| crystal | symmetry | experiment | functional | result |
|---|---|---|---|---|
| Sr₂PbUS₆ | R3, rhombohedral | - | r²SCAN+rVV10 | energy above hull 85 meV/atom; cohesive energy 4.75 eV/atom; density 4.87 g/cm³; formation energy with spin-orbit coupling -1.601 eV/atom |
| LiAlSi₂O₆ | C2/c, monoclinic | density 3.18 g/cm³ (spodumene, single crystal) | DFT-r2SCAN | energy above hull 7 meV/atom; cohesive energy 6.18 eV/atom; density 3.17 g/cm³ |
| RbScGeTe₃ | P2₁/m, monoclinic | - | r²SCAN+rVV10 | energy above hull 0.0 meV/atom; cohesive energy 3.78 eV/atom; density 4.77 g/cm³; formation energy with spin-orbit coupling -1.002 eV/atom |
| K₂Y₂HfSe₆ | C2/m, monoclinic | - | r²SCAN+rVV10 | energy above hull 14 meV/atom; cohesive energy 4.94 eV/atom; density 4.64 g/cm³; formation energy with spin-orbit coupling -1.904 eV/atom |
| La₆Ge₂NS | P2₁/c, monoclinic | - | r²SCAN+rVV10 | energy above hull 27 meV/atom; cohesive energy 5.39 eV/atom; density 6.14 g/cm³ |
| NaYbNiWO₆ | P2₁, monoclinic | - | r²SCAN+U | energy above hull 19 meV/atom; density 7.94 g/cm³ |
| PaGeV₂O₈ | Cmm2, orthorhombic | - | r²SCAN+U | energy above hull 107 meV/atom; density 6.64 g/cm³; formation energy with spin-orbit coupling -2.692 eV/atom |
| CaCu2(P2O7)2 | P-1 | - | DFT-r2SCAN | energy above hull 84 meV/atom; cohesive energy 5.04 eV/atom; density 3.24 g/cm³ |
| BaGd₂PdO₅ | P4/mbm, tetragonal | - | DFT-r2SCAN | energy above hull 0.0 meV/atom; cohesive energy 6.05 eV/atom; density 8.25 g/cm³ |
| Sr₇Ca₂Al₃O₁₂F₃ | P1, triclinic | - | DFT-r2SCAN | energy above hull 11 meV/atom; cohesive energy 5.75 eV/atom; density 4.61 g/cm³ |
| Na3YI6 | C2 | - | r²SCAN+rVV10 | energy above hull 9 meV/atom; cohesive energy 3.17 eV/atom; density 4.08 g/cm³; formation energy with spin-orbit coupling -1.507 eV/atom |
| Ba₃Se₂Br₂ | C2/m, monoclinic | - | r²SCAN+rVV10 | energy above hull 108 meV/atom; cohesive energy 4.51 eV/atom; density 4.10 g/cm³ |